Calculated properties

La2Ag3Cu [Pmm2] was studied in r2SCAN meta-GGA, where its volume of the conventional unit cell (Z = 1) equals 143.4 Å³.
Within r2SCAN meta-GGA, Rh3Ce [Pm-3m, #221] is found to have a volume of the conventional unit cell of 65.52 Å³ and a number of atoms in the cell of 4.
PbSr2F6 [Immm, #71] was studied in PET-MAD-S 1.6 (machine-learned potential), where its volume of the conventional unit cell (18 atoms) equals 298.5 Å³ and its volume per atom equals 16.58 Å³.
Within MACE-MPA-0 (machine-learned potential), sphalerite (ZnS) is found to have a volume of the conventional unit cell (8 atoms) of 161.7 Å³ and a volume per atom of 20.21 Å³.
MnTe [P63/mmc, #194] was studied in SevenNet-0 (machine-learned potential) (remark: doubtful: it relaxed to a cell whose proportions differ from the given one's by over 8%), where its volume of the conventional unit cell equals 91.56 Å³, its number of atoms in the cell equals 4 and its volume per atom equals 22.89 Å³.
Within DFT (PBEsol), BiPd5 [Cmme, #67] is found to have a volume of the conventional unit cell (24 atoms) of 383.6 Å³.
Within r2SCAN meta-GGA, SnZnSr [P63/mmc, #194] is found to have a volume of the conventional unit cell of 169.3 Å³ and a number of formula units Z of 2.
NbTaLi2S6 [R-3, #148] was studied in DFT (PBEsol), where its volume of the conventional unit cell (hexagonal axes, 30 atoms) equals 553.0 Å³ and its volume per atom equals 18.43 Å³.
Within rev-vdW-DF2, Cd2Sn2Sb3 [R-3m] is found to have a volume of the conventional unit cell (hexagonal axes, 21 atoms) of 596.6 Å³.
α-YSF [P4/nmm] was studied in HSE06 hybrid DFT, where its volume of the conventional unit cell (Z = 2) equals 96.85 Å³.
Ca [I4/mmm, #139] was studied in PET-MAD-S 1.6 (machine-learned potential) (remark: doubtful), where its volume of the conventional unit cell (2 atoms) equals 85.58 Å³ and its volume per atom equals 42.79 Å³.
SnNa2MgSe4 [I-4, #82] was studied in PET-MAD-S 1.6 (machine-learned potential), where its volume of the conventional unit cell equals 472.9 Å³, its number of atoms in the cell equals 16 and its volume per atom equals 29.55 Å³.